First-principles data

Within DFT-PBEsol, monoclinic Fe$_2$ScYCGe$_2$ (Cm, monoclinic) is found to have a density of states within about 0.2 eV of the Fermi level of 0.556 states/eV per atom, a shear modulus (Hill average) of 72.69 GPa, a Young's modulus (Hill average) of 184.9 GPa, a Poisson's ratio (Hill average) of 0.272, a longitudinal speed of sound in a polycrystal of 5.993 km/s and a transverse speed of sound in a polycrystal of 3.355 km/s.

trigonal VHfS$_2$Te$_2$ (P$\bar{3}$m1, trigonal) was studied in optB88-vdW, where its density of states within about 0.2 eV of the Fermi level equals 0.680 states/eV per atom, its spin polarisation near the Fermi level equals 65.15 % and its largest spin moment on one atom equals 1.399 μB.

Within hybrid DFT (HSE06), orthorhombic scandium zinc gallium silicide (ScZnGaSi) (Pmmm, orthorhombic) is found to have a density of states within about 0.2 eV of the Fermi level of 0.343 states/eV per atom and a mean Fermi velocity of 7.046 10⁵ m/s.

Within SCAN, hexagonal intermetallic Mg$_7$Sn (P$\bar{6}$m2, hexagonal) (remark: doubtful: the k-mesh, or the interpolation on it, may be too coarse) is found to have a density of states within about 0.2 eV of the Fermi level of 0.452 states/eV per atom.

Within mBEEF, tetragonal ordered Ta$_{0.2}$Nb$_{0.8}$ (I4/mmm, tetragonal) (lattice fixed to that of TaMo$_4$) is found to have a density of states within about 0.2 eV of the Fermi level of 1.274 states/eV per atom.

Within rSCAN, SrCuP (P-6m2) is found to have a density of states within about 0.2 eV of the Fermi level of 0.178 states/eV per atom and a mean Fermi velocity of 3.265 10⁵ m/s.

hexagonal ordered Hf$_{0.75}$Zr$_{0.25}$C (P$\bar{6}$m2, hexagonal) was studied in rSCAN, where its density of states within about 0.2 eV of the Fermi level equals 0.149 states/eV per atom.

tetragonal SnSi$_4$CGe$_4$ (I$\bar{4}$m2, tetragonal) (+6.75% [110]/[001] shear strain) was studied in AM05, where its density of states within about 0.2 eV of the Fermi level equals 0.170 states/eV per atom.

Within hybrid DFT (HSE06), the (11$\bar{2}$0) surface of hexagonal manganese platinum germanide (MnPtGe) (P$\bar{6}$m2, hexagonal) (d$_{slab}$ = 4.2 Å) is found to have a density of states within about 0.2 eV of the Fermi level of 0.452 states/eV per atom, a spin polarisation near the Fermi level of -5.05 % and a largest spin moment on one atom of 4.374 μB.

tetragonal intermetallic LuTi$_2$Ga$_4$ (I4/mmm, tetragonal) (under uniaxial strain of +3.6% in the [001] direction, other dimensions fixed) was studied in hybrid DFT (HSE06), where its density of states within about 0.2 eV of the Fermi level equals 0.529 states/eV per atom.

The (11$\bar{2}$0) surface of rhombohedral intermetallic Zn$_3$Al (R$\bar{3}$m, rhombohedral) (d$_{slab}$ = 5.6 Å) was studied in DFT-PBEsol, where its density of states within about 0.2 eV of the Fermi level equals 0.345 states/eV per atom.

Within LDA (VWN), tetragonal intermetallic CoGaAl (P4$_2$/mmc, tetragonal) is found to have a density of states within about 0.2 eV of the Fermi level of 0.506 states/eV per atom.

tetragonal intermetallic Ag$_4$Cd$_4$Bi (I4/mmm, tetragonal) was studied in DFT-PBEsol, where its density of states within about 0.2 eV of the Fermi level equals 0.277 states/eV per atom.

trigonal titanium platinum selenide (TiPt$_2$Se$_6$) (P$\bar{3}$m1, trigonal) (external pressure of 8 GPa) was studied in rev-vdW-DF2, where its density of states within about 0.2 eV of the Fermi level equals 0.288 states/eV per atom.

orthorhombic Zr$_4$CN$_3$ (Cmmm, orthorhombic) was studied in AM05, where its density of states within about 0.2 eV of the Fermi level equals 0.295 states/eV per atom.

Within rMS-RPBEl, tetragonal intermetallic V$_4$CrRu$_3$ (P4/mmm, tetragonal) is found to have a density of states within about 0.2 eV of the Fermi level of 0.999 states/eV per atom.

hexagonal titanium sulfide (Ti$_2$S) (P6$_3$/mmc, hexagonal) (lattice fixed to that of Ti$_2$Se) was studied in DFT-PBEsol, where its density of states within about 0.2 eV of the Fermi level equals 0.792 states/eV per atom.

Within MS0, Ag2CoAl3 (P4/mmm) (on the lattice of Ir2CoAl3) is found to have a density of states within about 0.2 eV of the Fermi level of 0.416 states/eV per atom.

Within MS-PBEl, trigonal barium zirconium palladium antimonide (BaZrPd$_2$Sb$_2$) (P$\bar{3}$m1, trigonal) (under biaxial strain of +3% in the (0001) plane, other dimensions fixed) is found to have a density of states within about 0.2 eV of the Fermi level of 0.547 states/eV per atom, an energy relative to the unstrained cell of 27.03 meV/atom and a mean in-plane stress, positive in tension of 5.420 GPa.

Within DFT-PBEsol, rhombohedral intermetallic Ti$_2$Ta$_3$ (R$\bar{3}$m, rhombohedral) is found to have a density of states within about 0.2 eV of the Fermi level of 1.691 states/eV per atom, a shear modulus (Hill average) of 44.47 GPa, a Young's modulus (Hill average) of 122.7 GPa, an elastic constant C11 of 238.5 GPa, an elastic constant C12 of 140.3 GPa and an elastic constant C13 of 133.3 GPa.

Within hybrid DFT (HSE06), the (10$\bar{1}$0) surface of hexagonal intermetallic AuCu$_5$ (P$\bar{6}$2m, hexagonal) (d$_{slab}$ = 11.7 Å) is found to have a density of states within about 0.2 eV of the Fermi level of 0.207 states/eV per atom.

tetragonal titanium vanadium platinum nitride (Ti$_2$VPtN) (P4/mmm, tetragonal) was studied in DFT (r2SCAN), where its density of states within about 0.2 eV of the Fermi level equals 0.580 states/eV per atom.

cubic intermetallic YZrCu$_2$ (Fm$\bar{3}$m, cubic) was studied in PBEsol+SOC, where its density of states within about 0.2 eV of the Fermi level equals 1.374 states/eV per atom and its largest spin moment on one atom equals 0.000 μB.

Hf4AuC2P (P-6m2) was studied in DFT (r2SCAN), where its density of states within about 0.2 eV of the Fermi level equals 0.392 states/eV per atom.